Ra2TeH2 (space group I4/mmm) was studied in DFT (PBEsol), where its Voigt–Reuss–Hill shear modulus equals 16.65 GPa, its E_Hill equals 42.45 GPa, its C11 equals 64.84 GPa, its C12 equals 15.76 GPa, its C13 equals 20.87 GPa and its C33 equals 41.64 GPa.